We ran DFT (r2SCAN) on Ca2La2Co (P4/mmm) and found that its La 5d orbital occupancy per atom is 2.5, its EF-referenced center of mass of the occupied La 5d partial DOS is -1.37 eV, its La 4f orbital occupancy per atom is 0.2, its EF-referenced center of mass of the occupied La 4f partial DOS is -1.16 eV, its Co 3d orbital occupancy per atom is 8.0 and its EF-referenced center of mass of the occupied Co 3d partial DOS is -1.62 eV. We ran r²SCAN+rVV10 on Fm-3m NaCl(100) on I4/mmm Nd2O2Te(102) and found that its work per unit area to separate the interface into two free surfaces is 0.687 J/m², its minimum interfacial distance is 2.33 Å and its dipole-induced potential shift at the interface is -0.296 eV. We ran optB88-vdW on Ag2AuTlTiS4 (P-42m) and found that its V/N is 26 Å³ per atom. We ran r²SCAN+U on Cu3Fe2(SeO3)6 (P21/c) and found that its E above hull is 6 meV atom⁻¹ and its density is 4.53 g cm⁻³. When SrLa2Pt (R-3m) is calculated with DFT (r2SCAN), the V/N is 41 Å³ per atom. We ran hybrid DFT (HSE06) on C16H16N2O4S (P21) and found that its theoretical smallest direct band-gap energy Eg,dir is 2.76 eV and its theoretical band gap including spin-orbit coupling is 2.72 eV. We ran TM on Nb5In (P4/mmm) (+2.4% biaxial strain in the (001) plane) and found that its V/N is 19 Å³ per atom. When Fe8N3 (C2) is calculated with DFT (r2SCAN), the V/N is 10 Å³ per atom. When FeRh4Zn2Sn (P4/mmm) is calculated with DFT (r2SCAN), the volume scaling exponent of the magnetic moment is 0.33 and the bulk modulus of elasticity is 201 GPa. When Li3Zn2SbO6 (C2/m) is calculated with r²SCAN+U, scaled to measurement, the Mn²⁺ emission energy (r2SCAN+U) is 1.53 eV. When K2ThTeO6 (Fm-3m) is calculated with DFT (r2SCAN), the mean vibrational wavenumber of the K sublattice is 134 cm^-1, the mean vibrational wavenumber of the Th sublattice is 141 cm^-1, the mean vibrational wavenumber of the Te sublattice is 268 cm^-1 and the mean vibrational wavenumber of the O sublattice is 394 cm^-1. When B3As2Sb (Imm2) is calculated with DFT (PBEsol), the minimum optical phonon frequency ω_min at the Γ point (imaginary modes negative) is 139.2 cm^-1. When HfPd2Cu (I4/mmm) is calculated with hybrid DFT (HSE06), the minimum optical phonon frequency ω_min at the Γ point (imaginary modes negative) is 132.6 cm^-1. When Ba2YPuO6 (I4/m) is calculated with r²SCAN+U, the E above hull is 0.0 meV atom⁻¹ and the density is 7.18 g cm⁻³. When mobile holes (h⁺) in Ba3Co(CN)3 (P63/m) is calculated with HSE06 + spin-orbit coupling, the S at carrier concentration 1e+18 cm⁻³ and T = 600 K is 734 μV/K, the S at carrier concentration 1e+19 cm⁻³ and T = 600 K is 535 μV/K, the S at carrier concentration 1e+20 cm⁻³ and T = 600 K is 337 μV/K and the S at carrier concentration 1e+21 cm⁻³ and T = 600 K is 136 μV/K. We ran PBE0 on the (Sc_Hf + Sr_Hf) complex in hafnium dioxide (Pca21) (remark: the host may rearrange around Sc_Hf–Sr_Hf(+2); the host may rearrange around Sr_Hf(+2)) and found that its Eb ((Sc_Hf–Sr_Hf)^+2 formed from Sc_Hf^0 + Sr_Hf^+2, energy cost of separating the pair) is 0.52 eV.